DFT-r2SCAN predicts that Nb₅Ir₄Ga (P4/mmm, no. 123) has an optical absorption per unit volume of a small spherical particle in water between 400 and 700 nm of 8.7 μm²/μm³ and an optical absorption per unit volume of a small spherical particle in water between 700 and 1350 nm of 5.7 μm²/μm³.
r2SCAN+rVV10 predicts that Ba₂Ga₃Bi₂ (C2/m, no. 12) has an elastic constant C44 of 14.9 GPa, an elastic constant C55 of 11.9 GPa, an elastic constant C66 of 27.6 GPa, an elastic constant C15 of 1.2 GPa, an elastic constant C25 of 4.4 GPa and an elastic constant C35 of -5.0 GPa.